First-principles data

Calculations on tenorite (CuO) with HSE06 yield a net magnetic moment μ of 0.0 Bohr magnetons per atom.

With r²SCAN, we obtain for Bi₄UNb₁₀TcO₃₆ (P1̄, #2) (remark: the magnetic order is undecided) a net magnetic moment μ of 0.1 Bohr magnetons per atom.